DFT results

| Compound | Symmetry | Theory | Result |
|---|---|---|---|
| TmTaC2 | Pnma | DFT (r2SCAN) | cell volume V (Z = 4) 214.6 Å³; volume per atom 13.41 Å³ |
| ZrSn2Se6 | P-3m1 | r2SCAN+rVV10 | unit cell volume (9 atoms) 234.7 Å³; volume per atom 26.08 Å³ |
| ZnLa₂TiO₆ | R-3, No. 148 | DFT (PBEsol) | unit cell volume (hexagonal axes) 363.1 Å³; number of atoms in the cell 30; volume per atom 12.10 Å³ |
| B1 PbSe | - | DFT (LDA) | unit cell volume (Z = 4) 219.4 Å³ |
| Cd₃ZnS₃Te | R3m, No. 160 | Stillinger-Weber (force field) | conventional cell volume (hexagonal axes) 615.4 Å³; number of formula units Z 3 |
| CoNi8 | I4/mmm | DFT (r2SCAN) | conventional cell volume (18 atoms) 189.2 Å³ |
| Ca₂Zn₂SiGa | P-6m2, No. 187 | SG4 | conventional cell volume (6 atoms) 122.3 Å³ |
| FeCo₂SiGe | Pmma, No. 51 | MACE-MPA-0 (machine-learned potential) | volume of the conventional unit cell (Z = 2) 123.3 Å³ |
| TaPtAl | F-43m, No. 216 | hybrid DFT (HSE06) | unit-cell volume 218.5 Å³; number of formula units Z 4 |
| LiPd₆Zn₂ | P4₂/mnm, No. 136 | DFT (r2SCAN) | unit cell volume 252.0 Å³; number of formula units Z 2; volume per atom 14.00 Å³ |
| cubic Rb₂KInF₆ | - | DFT (r2SCAN) | volume of the unit cell (40 atoms) 758.8 Å³ |
| Li₂NpAs₂ | I4/mmm, No. 139 | DFT (PBE) | conventional cell volume 183.2 Å³; number of atoms in the cell 10 |
| Ti2Pt3Ag | C2/m | DFT (r2SCAN) | cell volume V (Z = 12) 1143 Å³ |
| In₇NAs₆ | R3m, No. 160 | DFT (r2SCAN) | cell volume V (hexagonal axes) 1115 Å³; number of atoms in the cell 42; volume per atom 26.55 Å³ |
| Zn₆SSe₂Te₃ | Aem2, No. 39 | DFT (r2SCAN) | conventional cell volume (48 atoms) 1200 Å³ |
| Pt2NiZn | Cmmm | DFT (PBEsol) | unit-cell volume (Z = 2) 106.5 Å³ |
| Cs2Sb2As4Te | P-1 | r2SCAN+rVV10 | cell volume V (18 atoms) 702.7 Å³ |
| Sc₂HfCu | P4/mmm, No. 123 | optB88-vdW | cell volume (4 atoms) 79.21 Å³ |
| Sn2Ge5Te7 | R-3m | PET-OMAD-S (machine-learned potential) | unit-cell volume (hexagonal axes) 1137 Å³; number of atoms in the cell 42; volume per atom 27.07 Å³ |
| MgLa2TiO6 | R-3 | B3LYP | unit cell volume (hexagonal axes) 372.7 Å³; number of atoms in the cell 30; volume per atom 12.42 Å³ |
| 15R-SiC | R3m, No. 160 | GFN1-xTB (tight binding) | cell volume V (hexagonal axes, Z = 15) 338.7 Å³ |
| Y2HfN3 | C2/m | HSEsol | conventional cell volume 156.7 Å³; number of atoms in the cell 12; volume per atom 13.05 Å³ |
| orthorhombic perovskite NdCoO₃ | - | r2SCAN+U | volume of the unit cell (20 atoms) 215.6 Å³; volume per atom 10.78 Å³ |
| Ca₃Ga₂N₄ | C2/m, No. 12 | DFT (r2SCAN) | volume of the unit cell (Z = 2) 259.6 Å³ |
| Ag₂AuCu₅ | Cmmm, No. 65 | PET-MAD-S 1.6 (machine-learned potential) | volume of the unit cell 220.7 Å³; number of formula units Z 2; volume per atom 13.80 Å³ |
| Sr₂HfSnO₆ | Fm-3m, No. 225 | SevenNet-0 (machine-learned potential) | unit cell volume (40 atoms) 561.7 Å³ |
| Cr₃Fe₃Ir₂ | P-6m2, No. 187 | r2SCAN+rVV10 | cell volume (Z = 1) 91.80 Å³ |
| Sc₃RuCu₂ | P4/mmm, No. 123 | DFT (r2SCAN) | unit cell volume (Z = 1) 100.7 Å³ |
| CuPt-ordered InGaSb₂ | - | HSEsol | unit cell volume (hexagonal axes) 371.8 Å³; number of formula units Z 3; volume per atom 30.98 Å³ |
| Ge₄SeS₃ | Pm, No. 6 | rev-vdW-DF2 | unit cell volume 172.1 Å³; number of formula units Z 1; volume per atom 21.51 Å³ |
| Zr₄C₃N | Pm-3m, No. 221 | DFT (PBEsol) | cell volume V (8 atoms) 99.86 Å³; volume per atom 12.48 Å³ |
| BaPd2As2 | P4/mmm | SevenNet-0 (machine-learned potential) | volume of the unit cell (Z = 1) 112.6 Å³ |